## orthorhombic Sc3Ge7 (Cmmm, No. 65)
r²SCAN results
ΔE_hull: 83 meV atom⁻¹
cohesive energy per atom: 4.38 eV per atom
Fermi-level density of states: 0.32 per eV per atom
Sommerfeld parameter γ from the bare DOS at EF: 7.5 mJ/(mol K²)
calculated density: 5.89 g/cm³

## trirutile-type LiV2F6
r²SCAN+U results
ΔE_hull: 0.0 meV atom⁻¹
Fermi-level density of states: 0.25 per eV per atom
Sommerfeld parameter γ from the bare DOS at EF: 5.40 mJ/(mol K²)
calculated density: 3.66 g/cm³

## tetragonal Pt4CuAl3 (I4/mmm, No. 139)
r²SCAN results
ΔE_hull: 31 meV atom⁻¹
cohesive energy per atom: 5.58 eV per atom
Fermi-level density of states: 0.19 per eV per atom
Sommerfeld parameter γ from the bare DOS at EF: 3.52 mJ/(mol K²)
calculated density: 13.67 g/cm³
formation energy with SOC: -0.873 eV per atom

## orthorhombic Nb2Pd8Ga (Immm, No. 71)
r²SCAN results
ΔE_hull: 85 meV atom⁻¹
cohesive energy per atom: 4.82 eV per atom
Fermi-level density of states: 0.42 per eV per atom
Sommerfeld parameter γ from the bare DOS at EF: 10.9 mJ/(mol K²)
calculated density: 10.7 g/cm³

## LaMgZn5 (Pnma)
r²SCAN results
ΔE_hull: 0.0 meV atom⁻¹
cohesive energy per atom: 2.18 eV per atom
Fermi-level density of states: 0.41 per eV per atom
Sommerfeld parameter γ from the bare DOS at EF: 6.72 mJ/(mol K²)
calculated density: 6.41 g/cm³

## tetragonal HfMnAl5 (P4/mmm, No. 123)
r²SCAN results
ΔE_hull: 66 meV atom⁻¹
cohesive energy per atom: 4.23 eV per atom
Fermi-level density of states: 0.27 per eV per atom
Sommerfeld parameter γ from the bare DOS at EF: 4.48 mJ/(mol K²)
calculated density: 5.27 g/cm³
formation energy with SOC: -0.296 eV per atom

## tetragonal Y2TiInN (P4/mmm, No. 123)
r²SCAN results
ΔE_hull: 66 meV atom⁻¹
cohesive energy per atom: 5.11 eV per atom
Fermi-level density of states: 0.36 per eV per atom
Sommerfeld parameter γ from the bare DOS at EF: 4.20 mJ/(mol K²)
calculated density: 5.87 g/cm³

## orthorhombic Pd2CuSn (Pmmn, No. 59)
r²SCAN results
ΔE_hull: 10 meV atom⁻¹
cohesive energy per atom: 4.22 eV per atom
Fermi-level density of states: 0.39 per eV per atom
Sommerfeld parameter γ from the bare DOS at EF: 3.72 mJ/(mol K²)
calculated density: 10.69 g/cm³
formation energy with SOC: -0.381 eV per atom
experiment: Pd2CuSn (cabriite): density 10.7 g/cm³

## orthorhombic La2NiIrZn4 (Amm2, No. 38)
r²SCAN results
ΔE_hull: 10 meV atom⁻¹
cohesive energy per atom: 3.67 eV per atom
Fermi-level density of states: 0.46 per eV per atom
Sommerfeld parameter γ from the bare DOS at EF: 8.72 mJ/(mol K²)
calculated density: 8.56 g/cm³
formation energy with SOC: -0.475 eV per atom

## monoclinic PtGeSi (P21/c, No. 14)
r²SCAN results
ΔE_hull: 92 meV atom⁻¹
cohesive energy per atom: 5.11 eV per atom
Fermi-level density of states: 0.38 per eV per atom
Sommerfeld parameter γ from the bare DOS at EF: 2.70 mJ/(mol K²)
calculated density: 9.28 g/cm³
formation energy with SOC: -0.363 eV per atom

## Zr2Fe2GeSiC (Cm)
r²SCAN results
ΔE_hull: 65 meV atom⁻¹
cohesive energy per atom: 5.85 eV per atom
Fermi-level density of states: 0.29 per eV per atom
Sommerfeld parameter γ from the bare DOS at EF: 4.76 mJ/(mol K²)
calculated density: 6.72 g/cm³

## orthorhombic FeNi3Pt2 (Fmmm, No. 69)
r²SCAN results
ΔE_hull: 124 meV atom⁻¹
cohesive energy per atom: 5.09 eV per atom
Fermi-level density of states: 0.96 per eV per atom
Sommerfeld parameter γ from the bare DOS at EF: 13.50 mJ/(mol K²)
calculated density: 13.66 g/cm³
formation energy with SOC: -0.083 eV per atom